Simulation summary

RbBaInP2 [P-4m2] by PBEsol -> cell volume V (Z = 1) 195.1 Å³
tetragonal CHN [I4mm, no. 107] by LDA -> cell volume V 63.76 Å³, number of atoms in the cell 6, volume per atom 10.63 Å³
CsPtCuC4 [Cmme, no. 67] by r2SCAN+rVV10 -> cell volume V 523.9 Å³, number of formula units Z 4
ScNb2Ru3 [P4/mmm, no. 123] by rev-vdW-DF2 -> cell volume V (Z = 1) 95.40 Å³
tin [P43212, no. 96] by r2SCAN -> cell volume V 372.0 Å³, number of atoms in the cell 12, volume per atom 31.00 Å³
Fe5Ni6Ga [C2/m, no. 12] by PBEsol -> cell volume V 261.8 Å³, number of atoms in the cell 24
Ga3AlAs4 [Pmm2, no. 25] by PBEsol -> cell volume V 184.1 Å³, number of formula units Z 1, volume per atom 23.01 Å³
InGeTaS5 [P-1, no. 2] by r2SCAN -> cell volume V (16 atoms) 394.7 Å³
Fe3PtSb8 [P2/m] by r2SCAN -> cell volume V 260.6 Å³, number of formula units Z 1
Pb2LaNbO6 [I4/m] by MACE-MPA-0 (machine-learned potential) -> cell volume V 314.8 Å³, number of atoms in the cell 20
BaCuSn [P63/mmc, no. 194] by vdW-DF-C09 -> cell volume V (Z = 2) 174.4 Å³, volume per atom 29.06 Å³
V2W3O14 [R-3m, no. 166] by r2SCAN+rVV10 -> cell volume V (hexagonal axes) 775.8 Å³, number of formula units Z 3
Pb2Hf5O12 [C2, no. 5] by PBE -> cell volume V 571.1 Å³, number of atoms in the cell 38
Nb2VC2 [C2/m, no. 12] by PBEsol -> cell volume V (20 atoms) 239.2 Å³
LiAgMoO4 [I-4] by BEEF-vdW -> cell volume V 235.1 Å³, number of formula units Z 2
CdIn3Ir4Rh4Al4 [P-43m, no. 215] by PBEsol -> cell volume V 237.4 Å³, number of atoms in the cell 16
AgTiV2O6 [Cm, no. 8] by PBEsol -> cell volume V (20 atoms) 267.8 Å³
Zr2S3Se [P3m1] by optB88-vdW -> cell volume V 141.0 Å³, number of formula units Z 1, volume per atom 23.50 Å³
Zr2ZnIn [Cmmm] by MS0 -> cell volume V 160.5 Å³, number of atoms in the cell 8, volume per atom 20.06 Å³
Zr4Zn2ON [Amm2, no. 38] by r2SCAN -> cell volume V (Z = 2) 248.0 Å³, volume per atom 15.50 Å³
UAu2 [Cmmm] by SevenNet-l3i5 (machine-learned potential) -> cell volume V 123.9 Å³, number of formula units Z 2
GaAl2BN4 [Ama2, no. 40] by PET-OMat-S (machine-learned potential) -> cell volume V (Z = 4) 306.8 Å³
Tl2TiO2F2 [I4/mmm] by HSE06 -> cell volume V 245.0 Å³, number of formula units Z 2
zinc-blende ZnTe by r2SCAN+D4 -> cell volume V (Z = 4) 225.8 Å³, volume per atom 28.22 Å³
scandium aluminate [I4/mcm, no. 140] by MACE-MPA-0 (machine-learned potential) -> cell volume V 191.4 Å³, number of formula units Z 4
TaNb2CN2 [Immm, no. 71] by PBE -> cell volume V 131.1 Å³, number of atoms in the cell 12
YZrSb [I4/mmm] by r2SCAN+rVV10 -> cell volume V (Z = 4) 301.7 Å³, volume per atom 25.14 Å³
Y3Mg3RhCuZn [P-6, no. 174] by r2SCAN -> cell volume V (Z = 1) 194.2 Å³
CsNaZnI4 [P21/m, no. 11] by r2SCAN+rVV10 -> cell volume V 563.5 Å³, number of atoms in the cell 14
AlGa [Cmcm] by PBEsol -> cell volume V 144.0 Å³, number of formula units Z 4
Rh2Ni3 [I4/mmm, no. 139] by PBEsol -> cell volume V 117.3 Å³, number of formula units Z 2, volume per atom 11.73 Å³
RbScTe4 [P4/nbm, no. 125] by r2SCANh -> cell volume V 405.0 Å³, number of atoms in the cell 12, volume per atom 33.75 Å³